amorphous Si36.36N18.18O45.45, Sb incorporated on the Si site (Sb_Si), average over sites, Fermi level at the valence band maximum, referenced to rhombohedral Sb and to Si | r2SCAN (remark: the same calculation in HSE06 failed its lab check in oxides; a learned potential made the glass) | E_form for charge state +1: 5.36 eV | E_form for charge state 0: 6.05 eV | E_form for charge state -1: 7.33 eV
amorphous Ta28.57O71.43, Cl interstitial defect (Cl_i), site-averaged, EF − E_VBM = 0, Cl2 molecules as the reservoir | HSE06 (remark: this method failed its lab check; a learned potential made the glass) | E_form for charge state +1: -1.06 eV | E_form for charge state 0: 1.59 eV | E_form for charge state -1: 3.12 eV
amorphous In40O60, Pt incorporated on the In site (Pt_In), Δμ_Pt = 0 (fcc), Δμ_In = 0 (tetragonal), EF − E_VBM = 0, site average | r2SCAN (remark: the same calculation in HSE06 failed its lab check; a learned potential made the glass) | E_form for charge state +1: 2.06 eV | E_form for charge state 0: 4.03 eV | E_form for charge state -1: 5.51 eV
amorphous La18.18Hf18.18O63.64, Cl incorporated on the O site (Cl_O), site-averaged, EF at the VBM, chemical potentials referenced to molecular Cl2 and O2 | HSE06 (remark: this method failed its lab check; a learned potential made the glass; the carrier often lies away from the defect) | E_form for charge state 0: 3.14 eV | E_form for charge state -1: 7.75 eV
amorphous Nb28.57O71.43, Ta incorporated on the Nb site (Ta_Nb), site-averaged, EF at the VBM, referenced to bcc Ta and bcc Nb | r2SCAN (remark: the same calculation in HSE06 failed its lab check; a learned potential made the glass) | E_form for charge state +1: -1.00 eV | E_form for charge state 0: -0.66 eV | E_form for charge state -1: 2.49 eV | E_form for charge state -2: 5.66 eV
amorphous Si40N40O20, N vacancy defect (v_N), site-averaged, EF − E_VBM = 0, N2 molecules as the reservoir | HSE06 (remark: this method failed its lab check in oxides; a learned potential made the glass; a lower structure may be missing) | E_form for charge state +1: 1.05 eV | E_form for charge state 0: 3.74 eV | E_form for charge state -1: 6.77 eV
amorphous Zn20Sn20O60, F interstitial defect (F_i), site-averaged, EF − E_VBM = 0, F2 molecules as the reservoir | HSE06 (remark: this method failed its lab check; a learned potential made the glass) | E_form for charge state -1: 0.13 eV
amorphous HfAl2O5, F on O's site, mean over sites, Fermi level at the valence band's top, against F2 molecules and O2 molecules | HSE06 (remark: this method failed its lab check; a learned potential made the glass) | E_form for charge state +1: -3.34 eV
amorphous Ge33.33O66.67, S incorporated on the O site (S_O), averaged over sites, EF = E_VBM, chemical potentials from orthorhombic S8 and molecular O2 | r2SCAN (remark: the same calculation in HSE06 failed its lab check; a learned potential made the glass) | E_form for charge state +2: 1.01 eV | E_form for charge state +1: 2.18 eV | E_form for charge state 0: 2.59 eV | E_form for charge state -1: 7.37 eV
amorphous Zr2Al2O7, H on O's site, mean over sites, Fermi level at the valence band's top, against H2 molecules and O2 molecules | r2SCAN (remark: the same calculation in HSE06 failed its lab check; a learned potential made the glass) | E_form for charge state +1: 2.02 eV | E_form for charge state 0: 5.65 eV | E_form for charge state -1: 9.41 eV
amorphous Al40O60, S incorporated on the Al site (S_Al), mean over sites, Fermi level at the valence band's top, against orthorhombic S8 and fcc Al | r2SCAN (remark: the same calculation in HSE06 failed its lab check; a learned potential made the glass) | E_form for charge state +3: 4.42 eV | E_form for charge state +2: 5.81 eV | E_form for charge state +1: 5.53 eV | E_form for charge state 0: 8.06 eV
La2O3, neutral O vacancy defect (v_O) (on the site with bonds of La 2.73, La 2.73, La 2.73, La 2.73, La 2.73, La 2.73 Å), hexagonal, q=0 | r2SCAN (remark: this method missed its lab check) | E_f (μ = 1/2 E(O2), free molecule): 6.60 eV
amorphous Al28.57Mg14.29O57.14, Y incorporated on the Al site (Y_Al), site average, EF = 0 at the VBM, chemical potentials from bulk hcp Y and fcc Al | r2SCAN (remark: the same calculation in HSE06 failed its lab check; a learned potential made the glass) | E_form for charge state +1: -0.20 eV | E_form for charge state 0: -0.18 eV | E_form for charge state -1: 4.42 eV
amorphous W25O75, Cl incorporated on the O site (Cl_O), site-averaged, EF at the VBM, chemical potentials referenced to molecular Cl2 and O2 | HSE06 (remark: this method failed its lab check; a learned potential made the glass; the carrier often lies away from the defect) | E_form for charge state -1: 5.80 eV